Calculated properties

| Formula | Symmetry | Method | Remark | Result |
|---|---|---|---|---|
| monoclinic Cd₃Al₂GaAs₃Se₃ | Cm | PBEsol | - | conventional cell volume (Z = 2) 604.6 Å³ |
| rock-salt HfC | Fm-3m | r²SCAN | - | unit cell volume (8 atoms) 99.46 Å³ |
| Ba4SbTe2Br | I4/mmm | MS1 | - | volume of the unit cell 701.4 Å³; number of atoms in the cell 16 |
| Pd8AuGe2 | C2/m | PBEsol | - | volume of the unit cell 327.0 Å³; number of atoms in the cell 22 |
| cubic Cr₂P | Fm-3m | LDA | doubtful | volume of the unit cell (Z = 4) 149.7 Å³; volume per atom 12.47 Å³ |
| monoclinic OsGe₂ | C2/m | BLYP | - | conventional cell volume (12 atoms) 205.4 Å³; volume per atom 17.12 Å³ |
| Zn2SeTe | P3m1 | PET-OMat-S (machine-learned potential) | - | volume of the conventional unit cell 106.4 Å³; number of formula units Z 1 |
| rhombohedral ZnGaPS | R3m | HSEsol | - | unit-cell volume (hexagonal axes, Z = 3) 236.0 Å³; volume per atom 19.67 Å³ |
| cubic V₆MoGe | Pm-3 | r²SCAN | - | cell volume V 109.4 Å³; number of formula units Z 1 |
| tetragonal Hg₂SiS₄ | I-42m | PBEsol+D3(BJ) | - | volume of the conventional unit cell 320.0 Å³; number of formula units Z 2 |
| hexagonal Ti₄ZnC₂Sb | P-6m2 | vdW-DF-cx | - | cell volume (8 atoms) 112.8 Å³ |
| orthorhombic Mg₂CdO₃ | Immm | PBE | - | unit cell volume 132.6 Å³; number of atoms in the cell 12 |